{"compound": "RhPt9In2", "space_group": "P4/mmm", "method": "DFT (r2SCAN)", "magnetic polarization J [T]": 0.16, "P(EF) [%]": -10}
{"compound": "Ti₃Rh", "space_group": "No. 223", "method": "DFT (r2SCAN)", "magnetic polarization J [T]": 0.080, "P(EF) [%]": -6}
{"compound": "Ni₁₅IrGe₄", "space_group": "No. 123", "method": "DFT (r2SCAN)", "magnetic polarization J [T]": 0.25, "P(EF) [%]": -51}
{"compound": "CrZrVO6", "space_group": "P42nm", "method": "r2SCAN+U", "magnetic polarization J [T]": 0.36}
{"compound": "SrCa₂PuTe₄", "space_group": "No. 10", "method": "r2SCAN+rVV10", "magnetic polarization J [T]": 0.26, "P(EF) [%]": 70}
{"compound": "Ni₂Rh₄Sn₂B", "space_group": "No. 139", "method": "DFT (r2SCAN)", "magnetic polarization J [T]": 0.092, "P(EF) [%]": -66}
{"compound": "Fe₆Zn₂Al", "space_group": "No. 12", "method": "DFT (r2SCAN)", "magnetic polarization J [T]": 1.57, "P(EF) [%]": -38}
{"compound": "Tl₂FePuO₈", "space_group": "No. 2", "method": "DFT (r2SCAN)", "magnetic polarization J [T]": 0.43}
{"compound": "LaCo₂Si", "space_group": "No. 63", "method": "DFT (r2SCAN)", "magnetic polarization J [T]": 0.064, "P(EF) [%]": -25}
{"compound": "Cs₄LiMn₃Br₁₂", "space_group": "No. 229", "method": "r2SCAN+U+rVV10", "magnetic polarization J [T]": 0.27, "P(EF) [%]": 100}
{"compound": "RaPuBr₆", "space_group": "No. 148", "method": "r2SCAN+rVV10", "magnetic polarization J [T]": 0.15}
{"compound": "Nb₂Co₃Pt₄", "space_group": "No. 12", "method": "DFT (r2SCAN)", "magnetic polarization J [T]": 0.49, "P(EF) [%]": -22}
{"compound": "Y₄CSb₂", "space_group": "No. 139", "method": "r2SCAN+rVV10", "magnetic polarization J [T]": 0.068, "P(EF) [%]": 31}
{"compound": "ZrNb2Ru3", "space_group": "Cmmm", "method": "DFT (r2SCAN)", "magnetic polarization J [T]": 0.097, "P(EF) [%]": 53}
{"compound": "Tl₃ScPa₂Te₆", "space_group": "No. 12", "method": "r2SCAN+rVV10", "magnetic polarization J [T]": 0.12, "P(EF) [%]": 100}
{"compound": "Ag₅MnTe₆", "space_group": "No. 12", "method": "r2SCAN+rVV10", "magnetic polarization J [T]": 0.15, "P(EF) [%]": 4}